When Cl1 Mn1 Sb1 Se2 [C2/m] is calculated with r2SCAN+rVV10, the largest spin moment within a sphere is 4.42 μB. When Cu1 Ga7 La2 [P4mm] is calculated with r²SCAN, the energy of formation is -0.59 eV per atom. When Y4HfN5 [C2/m] is calculated with r²SCAN, the volume is 13.9 Å³ per atom. We ran r²SCAN on YRu4P12 [Im-3] and found that its interband ε2 (3 eV) is 13 and its interband ε2 (5 eV) is 17.